Calculated properties

## As2SeS2 [P21/c]
HSE06 + SOC results
intrinsic conductivity normalised by the scattering time τ along the axis of highest σ at 900 K: 0.00018 ×10¹⁸ per Ω m s
undoped conductivity-to-relaxation-time ratio in the second most conductive principal direction at 900 K: 8.8e-05 ×10¹⁸ per Ω m s
smallest principal value of intrinsic σ/τ at 900 K: 6.5e-05 ×10¹⁸ per Ω m s

## Hf3GeO8 [I-42m], (001) surface
DFT (r2SCAN) results
E_surf: 1.38 J/m2

## SrCrNiAs2 [I-4m2, No. 119]
DFT (r2SCAN) results
ε1 at 633 nm: 6.8
Im(ε) at 633 nm: 11

## AgAuS2 [C2/m, No. 12], temp. 600 K
r2SCAN+rVV10 results
wavenumber below which modes carry 50% of the heat in a polycrystal with 100 nm grains: 71 cm-1
wavenumber below which modes carry 90% of the heat in a polycrystal with 100 nm grains: 249 cm-1

## CaMg2Rh [Cmcm, No. 63]
DFT (r2SCAN) results
heat of formation: -0.37 eV atom⁻¹

## FeCo2B [Pnma, No. 62], S_i
DFT (r2SCAN) results
remark: with one B atom pushed out of its site
relaxation volume Ω_rel of an interstitial sulfur atom: 13.4 Å^3

## CaS3O10 [P21/c], (10-1) surface, ending in half a plane of O over half a plane of O, O, S3O2, CaO4, 2 O, CaO4, S3O2, O and 2 O, from the bulk band edges
DFT (r2SCAN) results
surface ionisation energy: 8.70 eV

## HfTi2Au2NiAl3 [Amm2, No. 38]
DFT (r2SCAN) results
average volume per atom: 16.3 Å³ per atom

## Ag8OF6 [R-3, No. 148]
DFT (r2SCAN) results
elastic constant C11: 87.4 GPa
elastic constant C12: 77.6 GPa
elastic constant C13: 68.9 GPa
elastic constant C33: 93.5 GPa
elastic constant C44: 5.6 GPa
elastic constant C14: 2.2 GPa

## CoAl (110) coating on Nb2C (01−11)
r2SCAN+rVV10 results
reversible work per unit area to separate the interface into two free surfaces: 3.56 J/m2
work of adhesion (limited to the metal's work of cohesion): 3.56 J/m2
θc: 71 deg
interfacial spacing d: 2.02 angstrom

## Fe3Ni7 [C2/m, No. 12], +4.5% biaxial strain in (001), no Poisson relaxation
PET-OMat-S (machine-learned potential) results
total energy per atom referenced to zero strain: 52.47 meV/atom
mean in-plane stress σ∥ (positive = tensile): 15.35 GPa

## C4H12CuN10O8 [P21/c, No. 14]
r2SCAN+rVV10 results
average Bader volume of Cu: 10.4 Å^3
average Bader volume of C: 6.2 Å^3
average Bader volume of O: 14.5 Å^3
average Bader volume of N: 11.8 Å^3
average Bader volume of H: 3.0 Å^3

## Ba3SiO5 [P-43m, No. 215], CB electrons
HSE06 + SOC results
maximum S²σ/τ at room temperature: 2.6 ×10¹⁰ W/(m K² s)
maximum S²σ/τ at 600 K: 6.8 ×10¹⁰ W/(m K² s)
maximum S²σ/τ at 900 K: 11 ×10¹⁰ W/(m K² s)

## C10H16ClN2S4Sb [P-1, No. 2]
r2SCAN+rVV10 shifted to the HSE06 gap results
refractive index at 589 nm in a direction 37° from the a axis: 1.96
n at 589 nm along the indicatrix axis 20° from the crystallographic c axis: 2.04
refractive index for 589 nm light polarised at an angle of 42° to the b-axis: 2.16

## inverse trirutile V2WO6
r2SCAN+U results
√⟨u²⟩ per Cartesian component for V at 298 K: 0.062 angstrom
√⟨u²⟩ per Cartesian component for W at 298 K: 0.059 angstrom
√⟨u²⟩ per Cartesian component for O at 298 K: 0.074 angstrom

## CuNi5Te8 [F-43m]
DFT (r2SCAN) results
Cu 3d contribution to N(EF) in states per eV per Cu atom: 0.15
Ni 3d contribution to N(EF) in states per eV per Ni atom: 0.68
Te 5s contribution to N(EF) in states per eV per Te atom: 0.040
Te 5p contribution to N(EF) in states per eV per Te atom: 0.50

## 1T-ZrS2
hybrid DFT (HSE06) results
computed smallest direct gap: 2.39 eV
computed band gap with SOC: 1.67 eV
experimental value: band gap = 1.82 eV

## Ca14LaMg [P4/mmm, No. 123]
DFT (r2SCAN) results
density of states at the Fermi level: 0.88 per eV per atom

## C5H8N2O3 [P21, No. 4]
r2SCAN+rVV10 shifted to the HSE06 gap results
direct absorption onset at α = 1 μm⁻¹: 6.14 eV
computed E_onset − Eg: 0.14 eV
direct absorption onset at α = 10 μm⁻¹: 6.26 eV
absorption coefficient at 589 nm from direct transitions: 0.00 per μm
photovoltaic efficiency limit of a 0.5 μm film from direct optical transitions: 0.0 %

## AgInTe2(110) surface [I-42d, No. 122]
r2SCAN+rVV10 results
surface χ (semilocal DFT): 4.47 eV
surface ionisation energy I at the semilocal level: 5.15 eV

## HfTe3 [Cmcm]
r2SCAN+rVV10 results
unscreened Drude plasma energy: 3.57 eV
smallest eigenvalue of the unscreened plasma frequency tensor: 0.82 eV
lowest plasmon frequency: 17.70 eV
solar absorptance at zero transmittance: 58 %
spectral extent of optical hyperbolicity: 0.02 eV

## MnP4O11 [P21/c, No. 14]
r2SCAN+U results
conduction-band density-of-states effective mass: 0.55 m₀
conduction-band effective DOS at room temperature: 1e+19 per cm³
ΔE to next CB (same spin): 0.89 eV
hole density-of-states effective mass: 23 m₀
effective density of states in the valence band at room temperature: 2.7e+21 per cm³
separation of the two highest valence bands in the VBM spin channel: 0.00 eV

## POBr2F [P21/c], (100) surface
r2SCAN+rVV10 results
surface ionisation energy: 7.77 eV

## Ba3CaAu4 [P4/mmm, No. 123]
DFT (r2SCAN) results
elastic shear modulus: 16.5 GPa
Young's modulus E: 43.3 GPa
Poisson's ratio σ: 0.32
density: 8.71 g/cc
bulk modulus −V(∂P/∂V): 39.4 GPa
universal elastic anisotropy index: 0.15

## TbNiGe2 [Cmcm, No. 63]
DFT (r2SCAN) results
heat of formation: -0.77 eV atom⁻¹

## Ru2TiAl [P4/mmm]
DFT (r2SCAN) results
interband ε2 averaged over 800–2500 nm: 14

## ScInSe2 [R-3m, No. 166], p-type conduction
HSE06 + SOC results
maximum S²σ/τ at room temperature: 2.5 ×10¹⁰ W/(m K² s)
maximum S²σ/τ at 600 K: 6.6 ×10¹⁰ W/(m K² s)
maximum S²σ/τ at 900 K: 12 ×10¹⁰ W/(m K² s)

## BaMg2In4Al [R-3m, No. 166]
DFT (r2SCAN) results
spectral extent of optical hyperbolicity: 0.00 eV
interband ε2 averaged over 800–2500 nm: 57

## Sc12Ni6In [Im-3, No. 204]
DFT (r2SCAN) results
dNN(Ni–Ni): 2.32 angstrom
Sc–Ni nearest-neighbor distance: 2.45 angstrom
Sc–In nearest-neighbor distance: 3.19 angstrom

## Pd3Be(021) surface [Cmcm, No. 63], top layer Pd, then Be
DFT (r2SCAN) results
change in distance of the outermost Pd atoms from the slab midplane on relaxation: -0.25 angstrom

## CeGdH2Br4 [P-6m2, No. 187]
r2SCAN+rVV10 shifted to the HSE06 gap results
n∞: 1.91
optical dielectric constant: 3.65
n at 589 nm: 1.94
long-wavelength refractive-index anisotropy: 0.077
Δn(589 nm): 0.088
Abbe's number: 41

## KLiMoCl6 [Cc]
r2SCAN+U+rVV10 results
Curie temperature (Tc): 4.9 K
MFA critical temperature Tc: 8.6 K
Curie–Weiss temperature: 8.6 K
total magnon bandwidth W_mag: 4.9 meV
spin-wave stiffness: 9.3 meV Å²
exchange stiffness constant: 0.03 pJ/m